DFT results

| Formula | Functional | Remark | E_c − E_F at the interface [eV] | E_F − E_v at the interface [eV] | measured |
|---|---|---|---|---|---|
| V2C contact on diamond (001) | r2SCAN with HSE06 band edges | this method failed its lab check | 3.93 | 1.37 | - |
| LaZn4 on ZnO(10-10) | r2SCAN with HSE06 band edges | this method failed its lab check | -0.45 | 2.95 | - |
| hexagonal Nb2AlC (0001) contact to rhombohedral AlF3 (0001) | r2SCAN+rVV10 with HSE06 band edges | this method failed a lab check: a barrier's change between two metals on one substrate | 2.43 | 8.31 | - |
| P63/mmc Re(10-10) on R-3c TeO3(11-20) | r2SCAN+rVV10 with HSE06 band edges | this method failed a lab check: a barrier's change between two metals on one substrate | -0.203 | 3.35 | - |
| IrGa on H-terminated diamond(110) | r2SCAN with HSE06 band edges | this method failed its lab check | 4.92 | 0.38 | - |
| P-6m2 MoC(10-10) on Fd-3m ZnGa2O4(110) | r2SCAN+rVV10 with HSE06 band edges | this method failed a lab check: a barrier's change between two metals on one substrate | 0.928 | 3.49 | - |
| LaSi contact on AlSb (110) | r2SCAN with HSE06 band edges | this method failed a lab check: a barrier's change between two contacts on one III–V crystal; this method failed a lab check: a barrier's change between two nitrides or other such compounds on Si or Ge | 0.67 | 0.90 | - |
| TiSi2 (010) [Cmcm] contact to rock-salt TbN (100) | r2SCAN+rVV10 with HSE06 band edges | this method failed a lab check: a barrier's change between two metals on one substrate; 4f levels left out | -0.142 | 0.871 | - |
| fcc Pd (110) contact to cubic SiGe (110) | r2SCAN+rVV10 with HSE06 band edges | this method failed a lab check: a barrier's change between two metals on one substrate | 0.78 | 0.23 | - |
| Nb contact on Si (110) | r2SCAN with HSE06 band edges | - | 0.32 | 0.80 | Nb on Si: Schottky barrier for electrons = 0.59 eV (lightly doped n-type, diode saturation current), Schottky barrier for holes = 0.41 eV (p-type Si) |
| TiSi2 (001) [Cmcm] contact to tetragonal AgAlSe2 (110) | r2SCAN+rVV10 with HSE06 band edges | this method failed a lab check: a barrier's change between two metals on one substrate | 0.45 | 1.86 | - |
| YS contact on 6H-SiC (0001) | r2SCAN with HSE06 band edges | this method failed its lab check | 0.95 | 1.96 | - |